According to r2SCAN, FrNa2I2Br (space group Cm) has a lowest optical-branch frequency at the BZ center (negative for an imaginary mode) of 24.04 1/cm, a relative permittivity ε_r (electronic contribution, averaged over directions) of 2.981 and a n_avg (long-wavelength limit, mean over directions) of 1.726.